Q: What does r2SCAN+U+rVV10 give for Br₆KTiV (space group C2/c)?
A: The Ti quadrupolar coupling magnitude is 51.9 MHz, the maximum titanium nuclear quadrupole resonance (NQR) frequency is 11.1 MHz, the EFG Vzz (V) is 0.37 ×10²¹ V/m², the V-site field-gradient asymmetry parameter is 0.06, the V quadrupolar coupling magnitude is 0.460 MHz and the maximum vanadium nuclear quadrupole resonance (NQR) frequency is 0.099 MHz.

Task: estimate the r2SCAN result for AuBaLa (space group Cmcm).
Answer: La quadrupolar coupling magnitude 58.9 MHz and maximum lanthanum nuclear quadrupole resonance (NQR) frequency 12.5 MHz

Task: estimate the r2SCAN result for V2AuAl (space group I4/mmm).
Answer: Al quadrupolar coupling magnitude 7.05 MHz and maximum aluminum nuclear quadrupole resonance (NQR) frequency 2.12 MHz

Q: What does r2SCAN give for Co₂CuSc₂Zn₅ (space group P4/mbm)?
A: The Co quadrupolar coupling magnitude is 28.8 MHz, the maximum cobalt nuclear quadrupole resonance (NQR) frequency is 6.16 MHz, the EFG Vzz (Cu) is 1.05 ×10²¹ V/m², the Cu-site field-gradient asymmetry parameter is 0.00, the Cu quadrupolar coupling magnitude is 5.56 MHz and the maximum copper nuclear quadrupole resonance (NQR) frequency is 2.78 MHz.

Q: What does r2SCAN give for ZrAlB4 (space group P6/mmm)?
A: The Al quadrupolar coupling magnitude is 1.82 MHz, the maximum aluminum nuclear quadrupole resonance (NQR) frequency is 0.546 MHz, the EFG Vzz (B) is 0.64 ×10²¹ V/m², the B-site field-gradient asymmetry parameter is 0.00, the B quadrupolar coupling magnitude is 0.626 MHz and the maximum boron nuclear quadrupole resonance (NQR) frequency is 0.313 MHz.

Task: estimate the r2SCAN result for F₂NaO₂Re (space group Cmcm).
Answer: Re quadrupolar coupling magnitude 730 MHz, maximum rhenium nuclear quadrupole resonance (NQR) frequency 216 MHz, EFG Vzz (F) 9.15 ×10²¹ V/m² and F-site field-gradient asymmetry parameter 0.06

Task: estimate the r2SCAN result for SrMgSn (space group Pnma).
Answer: Mg quadrupolar coupling magnitude 2.45 MHz, maximum magnesium nuclear quadrupole resonance (NQR) frequency 0.731 MHz, EFG Vzz (Sn) 7.52 ×10²¹ V/m² and Sn-site field-gradient asymmetry parameter 0.47

Task: estimate the r2SCAN result for SrGeN2 (space group P21/c).
Answer: Ge quadrupolar coupling magnitude 25.8 MHz and maximum germanium nuclear quadrupole resonance (NQR) frequency 4.20 MHz